Mg2SnGeP4 (space group I-4), Sn vacancy; r2SCAN with HSE06 band edges (remark: further charges may be stable); transition level ε(2+/+) measured from the VBM: 0.66 eV; transition level ε(2+/+) measured down from the CBM: 1.61 eV; transition level ε(+/0) measured from the VBM: 0.76 eV; transition level ε(+/0) measured down from the CBM: 1.51 eV; transition level ε(0/2−) measured from the VBM: 1.93 eV; transition level ε(0/2−) measured down from the CBM: 0.34 eV
Y3Ni2Ir7 (space group R-3m); r2SCAN; bulk modulus B: 219 GPa
CsZn2NpCl8 (space group R-3); r2SCAN+rVV10; E_above_hull: 51 meV/atom; atomization energy per atom: 3.56 eV/atom; density ρ: 3.91 g/cc; E_form (SOC): -1.909 eV/atom
MoCo3 (space group I4/mmm); PBEsol; total magnetic moment per atom: 0.41 μB/atom
NaAg2OsBr8 (space group P2/m); r2SCAN+rVV10; Ag 4d electron count per atom (filled states): 9.8; centroid of the occupied Ag 4d PDOS (EF = 0): -2.84 eV; Os 5d electron count per atom (filled states): 6.2; centroid of the occupied Os 5d PDOS (EF = 0): -3.58 eV; Br 4p electron count per atom (filled states): 5.3; centroid of the occupied Br 4p PDOS (EF = 0): -2.77 eV
gadolinium pyrogermanate (Gd2Ge2O7) (space group P41212); r2SCAN and HSE06 (remark: signs depend on the cell's orientation); piezoelectric coefficient d14: -1.9 pC/N
Mg4AuSn3 (space group P4/mmm), 119Sn Mössbauer spectroscopy; r2SCAN; mean IS (vs. CaSnO3 or SnO2): 2.46 mm/s
CaNiOs2O8 (space group Cmmm); HSE06; largest unsigned sphere-projected magnetic moment among nickel sites: 1.71 Bohr magnetons
HfPd6Sb (space group P4/mmm); r2SCAN; Sb quadrupolar coupling magnitude: 40.9 MHz; highest zero-field quadrupole resonance frequency of the Sb nuclei: 12.3 MHz
NbPt2Se3 (space group P21/m); r2SCAN+rVV10; mean interband ε″ (800–2500 nm): 15
TiN2O6 (space group P-31c); r2SCAN+U+rVV10; calculated Eg: 2.76 eV
orthorhombic InGaN2(100) [wurtzite (11-20)] with a SiC(111)B [F-43m] overlayer; r2SCAN+rVV10; work of separation: 3.04 J m-2; shortest film–substrate distance: 1.52 Å; interface dipole barrier: 0.92 eV
hafnium silicate (HfSiO4) (space group I41/amd), complex formed by a H interstitial defect and a Si vacancy; HSE06 (remark: the host may rearrange around v_Si–H_i(+1); shallow levels aren't counted); highest stable charge state: 1 e
CdZnSeTe (space group R3m); LDA; cell volume per atom: 27.8 A^3/atom
Y2CS (space group R-3m), (10-14) surface, ending in Y over CS; r2SCAN; outward relaxation of surface Y atoms relative to the slab center: -0.14 Å
Hf2TiVO8 (space group Pmm2), uniaxially strained by +1.6% along [010]; r2SCAN; calculated Eg: 0.00 eV
TaV4B4 (space group I4/mmm); r2SCAN; G: 200.4 GPa; Young's modulus: 474 GPa
Nb6Mn6BeSi3As2 (space group P321); r2SCAN; total magnetic moment per atom: 0.00 μB/atom
brannerite-type magnesium metavanadate (space group C2/m); GW (G0W0@r2SCAN); calculated Eg: 4.53 eV
CrHfNb10Te16 (space group Pm); r2SCAN; formation energy per atom: -0.55 eV/atom
Ca3Ni4Si4 (space group I-43m); r2SCAN; cell volume per atom: 16.6 A^3/atom
ZnCdN12 (space group P1); PBEsol; cell volume per atom: 15.2 A^3/atom
C7H7ClN2S (space group P-1); r2SCAN+rVV10; me* at 8° from [11−1]: 2.7 m_e; me* at 21° from [1−1−1]: 5.7 m_e
Tb3GaO6 (space group Cmc21), at T = 300 K; r2SCAN; cubic anharmonic force as a percentage of the harmonic force at classical thermal displacements: 16; percent of heat-carrying phonon scattering due to four-phonon processes: 5; percentage contribution of tunneling to thermal conductivity: 6
BaAgScSe3 (space group P21/m), Sr on Ag's site, in the growth that favours it most; r2SCAN+rVV10 with HSE06 band edges; defect formation energy at mid-gap: 2.81 eV
V6Ga5 (space group P63/mmc), vacancy-mediated vanadium self-diffusion, path: the easiest that leads in all three directions; r2SCAN on a learned potential's paths; Em (3D): 1.62 eV
La3AuSiS7 (space group P63); r2SCAN; me* (∥ ab): 1.6 m_e; me* along c: 0.78 m_e
I4/mcm CoSn2(101) on R-3 ZnPtF6(01-12); r2SCAN+rVV10; shortest film–substrate distance: 2.37 Å; interface dipole barrier: -2.11 eV
La2SnTe (space group I41/amd); HSE06; cell volume per atom: 34.8 A^3/atom
α-potassium bifluoride (space group I4/mcm); r2SCAN0; calculated Eg: 10.65 eV
Ba3ZrF10 (space group Cmcm), at T = 300 K; r2SCAN; lattice thermal conductivity along the a axis within a single 100 nm grain: 0.86 W/m·K; lattice thermal conductivity κL of an individual 100 nm crystallite along the b axis: 0.68 W/m·K; κL along c in a single 100 nm grain: 1.1 W/m·K
GaAlTe3 (space group Cc); r2SCAN+rVV10 and r2SCAN; stiffness coefficient c11: 61.8 GPa; stiffness coefficient c12: 18.5 GPa; stiffness coefficient c13: 13.3 GPa; stiffness coefficient c22: 52.9 GPa; stiffness coefficient c23: 12.2 GPa; stiffness coefficient c33: 76.0 GPa